Task: estimate the HSE06 result for Ba₂B₄Se₁₃ [P2₁/c].
Answer: cell volume 1956 Å³, number of formula units Z 4 and volume per atom 25.74 Å³

Task: estimate the r²SCAN+rVV10 result for Tl2HgO2 [C2/m].
Answer: cell volume 208.4 Å³ and number of formula units Z 2

Task: estimate the HSE06 result for La₄Cd₄SiGe₃ [C2].
Answer: cell volume 617.2 Å³ and number of atoms in the cell 24

Q: What does PBEsol give for Pb₆SeTe₅ [P2/m]?
A: The cell volume (Z = 1) is 390.8 Å³.

Task: estimate the PBEsol result for Ta [Im3̄m].
Answer: cell volume 35.38 Å³, number of atoms in the cell 2 and volume per atom 17.69 Å³

Task: estimate the HSE06 result for MoPt2-type VPt₂ [Immm].
Answer: cell volume (Z = 2) 85.38 Å³

Q: What does SevenNet-l3i5 (machine-learned potential) give for Cd2InN [R-3m]?
A: The cell volume (hexagonal axes, 12 atoms) is 235.9 Å³.

Q: What does MACE-MPA-0 (machine-learned potential) give for Ag₂Co₅ [I4/mmm]?
A: The cell volume is 182.1 Å³, the number of formula units Z is 2 and the volume per atom is 13.01 Å³.

Q: What does BEEF-vdW give for HfTi₃N₄ [I4/mmm]?
A: The cell volume is 163.9 Å³ and the number of formula units Z is 2.

Task: estimate the PBEsol result for V₈Sn [R3̄].
Answer: cell volume (hexagonal axes) 372.3 Å³ and number of formula units Z 3

Q: What does r2SCAN give for Hf₃N₄ [Pnma]?
A: The cell volume (28 atoms) is 338.8 Å³ and the volume per atom is 12.10 Å³.

Q: What does r2SCAN give for V₂Ga₅ [P4/mbm]?
A: The cell volume (14 atoms) is 216.3 Å³.

Q: What does PBEsol give for YSc2In3N6 [I4mm]?
A: The cell volume (48 atoms) is 596.7 Å³.

Q: What does r2SCAN give for La₄Ga₃ [I4̄3d]?
A: The cell volume is 827.7 Å³ and the number of formula units Z is 4.

Task: estimate the PBEsol result for LuYOsZn [F4̄3m].
Answer: cell volume (Z = 4) 310.3 Å³

Task: estimate the PBE result for YbSiH6 [C2/c].
Answer: cell volume (Z = 4) 269.8 Å³

Task: estimate the r²SCAN+rVV10 result for CaLaCu₂As₂ [P3̄m1].
Answer: cell volume 122.5 Å³ and number of formula units Z 1

Q: What does PBEsol give for NbZrCu₂ [P4mm]?
A: The cell volume (Z = 1) is 63.13 Å³ and the volume per atom is 15.78 Å³.

Q: What does Stillinger-Weber (force field) give for hexagonal diamond Si [P63/mmc]?
A: The cell volume (4 atoms) is 80.09 Å³.

Q: What does MACE-MPA-0+D3(BJ) (machine-learned potential) give for AgBiOSe [P4/nmm]?
A: The cell volume (8 atoms) is 149.3 Å³.

Task: estimate the r2SCAN result for Th₃TlN [Pm3̄m].
Answer: cell volume 125.6 Å³ and number of formula units Z 1

Q: What does MACE-MPA-0 (machine-learned potential) give for Cs2SnCl4I2 [I4/mmm]?
A: The cell volume (18 atoms) is 705.3 Å³.

Task: estimate the HSE06 result for CdIn₂SiO₆ [R3̄].
Answer: cell volume (hexagonal axes) 339.8 Å³ and number of atoms in the cell 30

Q: What does r2SCAN give for L12 HfAl₃ [Pm3̄m]?
A: The cell volume is 67.00 Å³ and the number of formula units Z is 1.

Task: estimate the r2SCAN result for Li₂AuPSe₄ [I4̄].
Answer: cell volume 377.4 Å³ and number of atoms in the cell 16

Q: What does r2SCAN give for Ta3Co2OsN [Fd-3m]?
A: The cell volume is 1467 Å³, the number of formula units Z is 16 and the volume per atom is 13.10 Å³.

Q: What does r2SCAN give for Nb2ReMn3 [P63/mmc]?
A: The cell volume is 177.7 Å³, the number of formula units Z is 2 and the volume per atom is 14.81 Å³.

Task: estimate the PBEsol result for InAl2N2As [Imm2].
Answer: cell volume (12 atoms) 180.5 Å³

Task: estimate the PBEsol result for rock-salt BaTe [Fm-3m].
Answer: cell volume (8 atoms) 335.9 Å³

Task: estimate the MACE-MPA-0 (machine-learned potential) result for Y₂Rh₃Ge [R3̄m].
Answer: cell volume (hexagonal axes, 18 atoms) 326.8 Å³

Q: What does r2SCAN give for ScAu₄ [I4/m]?
A: The cell volume is 177.0 Å³, the number of formula units Z is 2 and the volume per atom is 17.70 Å³.

Q: What does PBEsol give for SiSn [R3m]?
A: The cell volume (hexagonal axes) is 1453 Å³ and the number of atoms in the cell is 54.